Simulation summary

## Pd7MnSb2As2 (space group I4/mmm, no. 139)
DFT (r2SCAN) results
magnetic moment per atom: 0.4 μB per atom

## Pd2PtIrCo4Si4 (space group I-42m, no. 121)
OFR2 results
remark: doubtful: it includes the strain energy of another functional's geometry
energy of mixing ΔE_mix (reference states: Co2PtPdSi2 and Co2IrPdSi2, both in space group P-4m2): -1.067 meV/atom

## Sr4PdO6 (space group R-3c), at 300 K
DFT (r2SCAN) results
lattice contribution to the thermal conductivity along a within one grain of size 100 nm: 2.6 W m-1 K-1
lattice thermal conductivity along the b axis within a single 100 nm grain: 2.6 W m-1 K-1
c-axis κ_ph within one 100 nm crystallite: 3.5 W m-1 K-1

## Au4La3Ca (space group I4/mmm, no. 139)
DFT (r2SCAN) results
plasma frequency: 4.39 eV
v_F,rms: 5.12 ×10⁵ m/s
ρλ: 13.8 ×10⁻¹⁶ Ω m²
lowest free-carrier plasma energy: 4.28 eV
maximum plasma energy ħω_p: 4.44 eV
ρ × λ (best axis): 13.2 ×10⁻¹⁶ Ω m²

## SnFeMn6N2 (space group P4/mmm, no. 123), (001) facet
DFT (r2SCAN) results
remark: on the Mn2N side of (001), next to Fe and Mn
adsorption energy ΔE_ads of H2 dissociated into neighboring fragments, calculated with r2SCAN: -0.44 eV

## HgNa2CsF6 (space group C2/m, no. 12)
hybrid DFT (HSE06) results
theoretical E_g (direct): 1.74 eV
theoretical band gap with SOC: 1.76 eV

## Tl (0001)/TiO2-terminated SrTiO3 (001) stack
r2SCAN+rVV10 with HSE06 band edges results
n-type Schottky barrier: 0.17 eV

## nickel trialuminide (space group C2/m, no. 12), +2% uniaxial strain along [100], other dimensions held
DFT (PBEsol) results
minimum optical phonon frequency ω_min at the Γ point (imaginary modes negative): 83.24 cm^-1

## Na2CrGe8Te11 (space group P1)
DFT (r2SCAN) results
mean atomic volume: 28 Å3/atom

## Cu9Ca2Sr (space group R-3m, no. 166), -2% biaxial strain in the (0001) plane
DFT (r2SCAN) results
mean atomic volume: 16 Å3/atom

## Mn2AgK3Br8 (space group P-3m1, no. 164)
r2SCAN+U+rVV10 results
mean atomic volume: 33 Å3/atom

## Sc3Zn2Ga (space group P4/mmm), (110) surface, 9.3 Å film
r2SCAN+SOC results
specific surface energy: 1.4 J/m²

## GaPtGe (space group F-43m, no. 216)
PET-OMAD-S (machine-learned potential) results
shear modulus (VRH average): 17.63 GPa
Young's modulus (Voigt–Reuss–Hill average): 50.37 GPa
stiffness matrix element C11: 136.7 GPa
stiffness matrix element C12: 108.2 GPa
stiffness matrix element C44: 20.34 GPa
isotropic Poisson ratio (VRH): 0.429

## GeS (100) on top of BaMg2As2 (10-11)
r2SCAN+rVV10 with HSE06 band edges results
band offset VBM(GeS) − VBM(BaMg2As2): -0.42 eV
band offset CBM(GeS) − CBM(BaMg2As2): -0.31 eV

## Al2Ag2Mg (space group C2/m, no. 12), +2.4% biaxial strain in the (001) plane
hybrid DFT (HSE06) results
mean atomic volume: 18 Å3/atom

## Ba2SiTe2S2 (space group P21/m), (10-1) surface, ending in Ba over Te, from the bulk band edges
r2SCAN+rVV10 results
VBM depth below vacuum: 4.2 eV